{"formula": "LaPd3Si", "sg": "P4mm, #99", "xc": "DFT (r2SCAN)", "colour CIELAB (L*)": 75, "colour CIELAB (a*)": 6, "colour CIELAB (b*)": 3, "colour CIELAB (C*)": 6}
{"formula": "Ag2AuAsTe4", "sg": "P2/m, #10", "xc": "r2SCAN+rVV10", "colour CIELAB (L*)": 86, "colour CIELAB (a*)": -1, "colour CIELAB (b*)": 0.00, "colour CIELAB (C*)": 1}
{"formula": "ScPd2Sn2", "sg": "Pmmn, #59", "xc": "DFT (r2SCAN)", "colour CIELAB (L*)": 77, "colour CIELAB (a*)": 0.00, "colour CIELAB (b*)": 2, "colour CIELAB (C*)": 2}
{"formula": "VCoIr", "sg": "P63/mmc", "xc": "DFT (r2SCAN)", "colour CIELAB (L*)": 84, "colour CIELAB (a*)": 0.00, "colour CIELAB (b*)": -2, "colour CIELAB (C*)": 2}
{"formula": "VRu2Rh", "sg": "P4/mmm, #123", "xc": "DFT (r2SCAN)", "colour CIELAB (L*)": 88, "colour CIELAB (a*)": -2, "colour CIELAB (b*)": -1, "colour CIELAB (C*)": 2}
{"formula": "Ca2Zn2In", "sg": "Immm, #71", "xc": "DFT (r2SCAN)", "colour CIELAB (L*)": 85, "colour CIELAB (a*)": 0.00, "colour CIELAB (b*)": 9, "colour CIELAB (C*)": 9}
{"formula": "Hf2WB6", "sg": "P6/mmm", "xc": "DFT (r2SCAN)", "colour CIELAB (L*)": 76, "colour CIELAB (a*)": 3, "colour CIELAB (b*)": 9, "colour CIELAB (C*)": 10}
{"formula": "Ti2CuH2", "sg": "I4/mmm", "xc": "DFT (r2SCAN)", "colour CIELAB (L*)": 74, "colour CIELAB (a*)": 0.00, "colour CIELAB (b*)": 6, "colour CIELAB (C*)": 6}
{"formula": "Hf8Bi", "sg": "I4/mmm, #139", "xc": "DFT (r2SCAN)", "colour CIELAB (L*)": 77, "colour CIELAB (a*)": -2, "colour CIELAB (b*)": 2, "colour CIELAB (C*)": 3}
{"formula": "Mg3Rh2PtZn3", "sg": "P-62m, #189", "xc": "DFT (r2SCAN)", "colour CIELAB (L*)": 77, "colour CIELAB (a*)": 1, "colour CIELAB (b*)": 4, "colour CIELAB (C*)": 4}
{"formula": "ScRuP", "sg": "P-62m, #189", "xc": "DFT (r2SCAN)", "colour CIELAB (L*)": 74, "colour CIELAB (a*)": 0.00, "colour CIELAB (b*)": 0.00, "colour CIELAB (C*)": 0.00}
{"formula": "Ti3TaRh4", "sg": "Pmma", "xc": "DFT (r2SCAN)", "colour CIELAB (L*)": 77, "colour CIELAB (a*)": 3, "colour CIELAB (b*)": 3, "colour CIELAB (C*)": 4}
{"formula": "LaMg4Rh", "sg": "Pmma", "xc": "DFT (r2SCAN)", "colour CIELAB (L*)": 81, "colour CIELAB (a*)": 3, "colour CIELAB (b*)": 4, "colour CIELAB (C*)": 5}
{"formula": "Sr2Au7Ga", "sg": "P-4m2, #115", "xc": "DFT (r2SCAN)", "colour CIELAB (L*)": 80, "colour CIELAB (a*)": 3, "colour CIELAB (b*)": 14, "colour CIELAB (C*)": 14}
{"formula": "Rh5Pt4Ga4", "sg": "I4/m", "xc": "DFT (r2SCAN)", "colour CIELAB (L*)": 83, "colour CIELAB (a*)": 0.00, "colour CIELAB (b*)": 2, "colour CIELAB (C*)": 2}
{"formula": "La3Mg9Ag2", "sg": "Immm, #71", "xc": "DFT (r2SCAN)", "colour CIELAB (L*)": 86, "colour CIELAB (a*)": -3, "colour CIELAB (b*)": 8, "colour CIELAB (C*)": 9}
{"formula": "La5Ni5Zn2", "sg": "C2/m, #12", "xc": "DFT (r2SCAN)", "colour CIELAB (L*)": 79, "colour CIELAB (a*)": 0.00, "colour CIELAB (b*)": -1, "colour CIELAB (C*)": 1}
{"formula": "HfNiIr", "sg": "P63/mmc, #194", "xc": "DFT (r2SCAN)", "colour CIELAB (L*)": 77, "colour CIELAB (a*)": -3, "colour CIELAB (b*)": 6, "colour CIELAB (C*)": 6}
{"formula": "La4PSe3", "sg": "I4/mmm, #139", "xc": "r2SCAN+rVV10", "colour CIELAB (L*)": 46, "colour CIELAB (a*)": -12, "colour CIELAB (b*)": -9, "colour CIELAB (C*)": 15}
{"formula": "CrPt6Ga", "sg": "P4/mmm, #123", "xc": "DFT (r2SCAN)", "colour CIELAB (L*)": 81, "colour CIELAB (a*)": 3, "colour CIELAB (b*)": -2, "colour CIELAB (C*)": 3}
{"formula": "SrMg9Ir2", "sg": "I41/amd", "xc": "DFT (r2SCAN)", "colour CIELAB (L*)": 84, "colour CIELAB (a*)": 0.00, "colour CIELAB (b*)": 0.00, "colour CIELAB (C*)": 0.00}
{"formula": "Hf2NbGe6", "sg": "C222, #21", "xc": "DFT (r2SCAN)", "colour CIELAB (L*)": 80, "colour CIELAB (a*)": 1, "colour CIELAB (b*)": -1, "colour CIELAB (C*)": 2}
{"formula": "V5MnRu2", "sg": "I4/mmm, #139", "xc": "DFT (r2SCAN)", "colour CIELAB (L*)": 83, "colour CIELAB (a*)": 0.00, "colour CIELAB (b*)": 2, "colour CIELAB (C*)": 2}
{"formula": "Y2RhIr3Si4", "sg": "P-4m2", "xc": "DFT (r2SCAN)", "colour CIELAB (L*)": 77, "colour CIELAB (a*)": -2, "colour CIELAB (b*)": 8, "colour CIELAB (C*)": 8}